{"compound": "Mg3La4Sn", "space_group": "R-3m", "method": "SCAN", "remark": "doubtful: it includes the strain energy of another functional's geometry", "enthalpy of formation [eV/atom]": -0.34}